{"formula": "Na2CaMgSb2", "sg": "Pmc21", "xc": "r²SCAN+rVV10", "formation energy [eV/atom]": -0.83}
{"formula": "La3Ni3Al2", "sg": "Pnma", "xc": "r2SCAN", "formation energy [eV/atom]": -0.45}
{"formula": "Hf2N2Se", "sg": "Immm", "xc": "PET-MAD-S 1.6 (machine-learned potential)", "formation energy [eV/atom]": -1.88}
{"formula": "Hg3GeS2F6", "sg": "P-3m1", "xc": "r²SCAN+rVV10", "formation energy [eV/atom]": -1.68}